Calculated properties

According to PET-OMat-S (machine-learned potential), Hf1 N3 Zr2 in #139 has a second-order elastic constant C44 of 100.7 GPa, a ν_VRH of 0.270, a polycrystalline longitudinal elastic wave velocity vl of 6.670 km s⁻¹, a polycrystalline shear wave velocity of 3.742 km s⁻¹ and a Debye temperature derived from elastic moduli of 541.8 K.

At the DFT-PBEsol level, Mo3 Ni1 in #221 shows a second-order elastic constant C44 of 147.8 GPa, a ν_VRH of 0.348, a polycrystalline longitudinal elastic wave velocity vl of 6.110 km s⁻¹, a polycrystalline shear wave velocity of 2.950 km s⁻¹ and a Debye temperature derived from elastic moduli of 409.2 K.

According to PET-OMAD-S (machine-learned potential), hexagonal La₂O₃ (remark: doubtful: it relaxed to a cell whose proportions differ from the given one's by over 8%) has a second-order elastic constant C44 of 79.46 GPa, a ν_VRH of 0.238, a polycrystalline longitudinal elastic wave velocity vl of 6.333 km s⁻¹, a polycrystalline shear wave velocity of 3.711 km s⁻¹ and a Debye temperature derived from elastic moduli of 487.8 K. Measurements on it find a Debye temperature of 433 K.

According to PET-OMAD-S (machine-learned potential), AlB2-type ScB₂ has a second-order elastic constant C44 of 169.7 GPa, a maximum phonon frequency at Γ (simulation cell) of 767.3 cm^-1, a ν_VRH of 0.120, a polycrystalline longitudinal elastic wave velocity vl of 10.58 km s⁻¹, a polycrystalline shear wave velocity of 6.951 km s⁻¹ and a Debye temperature derived from elastic moduli of 1058 K. Experiment gives ScB2 (P6/mmm) a Debye temperature of 790 K (AlB2 type, calorimetric, corrected value from low-temperature heat capacity).